## Sc$_{2}$Zr$_{2}$Co$_{2}$In$_{5}$ (space group P2/m)
DFT (r2SCAN) results
largest atomic moment: 1.06 μB
magnetisation: 0.00 T
size of the spin polarisation at Fermi level: 0.00 %
lead of parallel spins over the best other order: -21 meV per magnetic atom

## Sc$_{2}$TiInN (space group P4/mmm)
DFT (r2SCAN) results
nearest neighbours (Ti–N): 2.09 Å
nearest neighbours (Sc–N): 2.24 Å
nearest neighbours (Sc–In): 3.06 Å

## C15 Laves phase BaPd2 (space group Fd-3m)
DFT (r2SCAN) results
bulk modulus: 82 GPa

## Sr$_{2}$Zn$_{2}$O$_{2}$TeSe (space group P3m1), at 300 K
DFT (r2SCAN) results
lattice thermal conductivity: 4.0 W/(m K)
isotopically pure lattice thermal conductivity: 4.1 W/(m K)
lattice thermal conductivity in 100 nm grains: 2.9 W/(m K)
lattice thermal diffusivity: 2.3 mm²/s
isochoric heat capacity: 1.71 MJ/(m³ K)
heat capacity weighted anharmonic linewidth percent of frequency: 1.5

## Lu$_{2}$MoO$_{6}$ (103) surface (space group I$\bar{4}$2m), terminated by O over O and Lu
DFT (r2SCAN) results
surface energy: 0.82 J/m2

## Ba$_{3}$GeS$_{5}$ (space group I4/mcm), at 300 K
r2SCAN+rVV10 results
frequency below which heat is carried in 100 nm grains (50%): 40 cm-1
frequency below which heat is carried in 100 nm grains (90%): 149 cm-1

## LiThPt (space group P4/nmm)
DFT (r2SCAN) results
states at Fermi level with spin-orbit coupling: 0.40 per eV per atom

## Hf$_{2}$TaB$_{6}$ (11$\bar{2}$6) surface (space group P6/mmm)
DFT (r2SCAN) results
surface energy: 2.65 J/m2

## PdSeO3 (space group P21/m), Er on Pd's site
r2SCAN+rVV10 with HSE06 band edges results
remark: further charges may be stable
zero phonon line (hole capture at charge 0): 1.70 eV
relaxation energy (hole capture at charge 0): 0.69 eV
mean phonon energy (hole capture at charge 0): 52 meV
lower bound on the Huang Rhys factor (hole capture at charge 0): 13.4
classical barrier to nonradiative capture (hole capture at charge 0): 0.36 eV
emission peak if radiative (hole capture at charge 0): 1.00 eV

## LiNbO3-type ZnTiO$_{3}$, -1.5% uniaxial strain along [0001]
TPSSh results
computed smallest direct gap: 4.005 eV
expt.: unstrained ZnTiO3 (R-3): band gap 3.06 eV

## cubic LaZn(100)/rock-salt NaH(100)
r2SCAN+rVV10 results
shortest distance across: 1.78 Å
interface dipole: 2.41 eV

## Ag$_{5}$ScF$_{8}$ (space group C2)
DFT (r2SCAN) results
field gradient Vzz (Sc): -1.14 ×10²¹ V/m²
field gradient's asymmetry (Sc): 0.49
quadrupole coupling size (Sc): 6.04 MHz
highest NQR line (Sc): 1.26 MHz

## Tl$_{2}$AgCo$_{3}$F$_{12}$ (space group R$\bar{3}$m)
r2SCAN+U results
field gradient Vzz (Tl): -5.51 ×10²¹ V/m²
field gradient's asymmetry (Tl): 0.05
field gradient Vzz (Ag): 5.85 ×10²¹ V/m²
field gradient's asymmetry (Ag): 0.01
field gradient Vzz (Co): 15.9 ×10²¹ V/m²
field gradient's asymmetry (Co): 0.06

## LaNi5Sn2 (space group Immm)
DFT (r2SCAN) results
interband ε2 (3 eV): 11
interband ε2 (5 eV): 8.1

## CoPt3 (space group P-6m2)
DFT (r2SCAN) results
field gradient's asymmetry (Co): 0.00

## Mg6AuIn2 (space group P-62m)
DFT (r2SCAN) results
resistivity times mean free path along worst axis: 17.5 ×10⁻¹⁶ Ω m²

## Ruddlesden-Popper Sr$_{2}$SnO$_{4}$ (space group I4/mmm), electrons
r2SCAN+SOC results
Seebeck coefficient at 300 K (doping 1e+18 per cm³): -365 μV/K
Seebeck coefficient at 300 K (doping 1e+19 per cm³): -179 μV/K
Seebeck coefficient at 300 K (doping 1e+20 per cm³): -52 μV/K

## Nb$_{4}$VGa$_{3}$ (space group I4/mcm)
DFT (r2SCAN) results
formation energy: -0.40 eV/atom

## TiPdCd (space group P4/nmm)
DFT (r2SCAN) results
unscreened plasma energy of free electrons: 4.81 eV
least unscreened plasma energy over polarisations: 2.78 eV
lowest plasmon: 10.32 eV
plasmonic quality −ε1/ε2 at 633 nm: 0.47
sunlight absorbed by an opaque piece: 35 %
daylight through a 10 nm film: 22 %

## NiRhPt (space group I4mm)
DFT (r2SCAN) results
field gradient's asymmetry (Ni): 0.00
field gradient Vzz (Rh): -0.67 ×10²¹ V/m²
field gradient's asymmetry (Rh): 0.00

## BaCu2V2O8 (space group I-42d), at 600 K
DFT (r2SCAN) results
median free path (heat carriers): 9.0 nm
median speed (heat carriers): 2.2 km/s
median lifetime (heat carriers): 4.5 ps

## ordered Mg$_{0.2}$Cd$_{0.8}$Se$_{0.4}$Te$_{0.6}$ (space group R3m), at 2 GPa
PET-OMat-S (machine-learned potential) results
remark: without LO-TO splitting
highest zone-center phonon: 278 cm-1

## TlMgBO$_{3}$ (space group P2$_{1}$3)
DFT (r2SCAN) results
magnetic moment: 0.00 μB/atom

## KLaSi(CN$_{2}$)$_{4}$ (space group P2$_{1}$2$_{1}$2)
DFT (r2SCAN) results
strongest infrared line: 2173 cm-1
strongest infrared line's intensity: 6675 km/mol
total infrared intensity: 18429 km/mol
highest polar longitudinal frequency: 2286 cm-1